First-principles data

AM05 gives TiCo₂P₂ in P3̄m1 a conventional cell volume of 62.79 Å³ and a number of atoms in the cell of 5.

r2SCAN gives inverse perovskite Sc₃InC a conventional cell volume of 93.75 Å³, a number of formula units Z of 1 and a volume per atom of 18.75 Å³.

r²SCAN+rVV10 predicts that K₂Sc₂USe₆ in C2/m has a conventional cell volume of 637.1 Å³ and a number of formula units Z of 2.

r2SCAN gives CsNa2H3 in Immm a conventional cell volume (12 atoms) of 234.9 Å³.

MACE-MPA-0 (machine-learned potential) gives BaNiS₃ in P6₃/mmc a conventional cell volume (Z = 2) of 213.0 Å³ and a volume per atom of 21.30 Å³.

SevenNet-l3i5+D3(BJ) (machine-learned potential) gives WMoS2Se2 in C2/m a conventional cell volume of 439.0 Å³ and a number of formula units Z of 4.

r2SCAN gives Ni₂Pd₉CdTe₂ in P4/mmm a conventional cell volume of 233.4 Å³ and a number of formula units Z of 1.

BEEF-vdW gives Ag₂CuSiSSe₃ in Cm a conventional cell volume (Z = 2) of 380.5 Å³.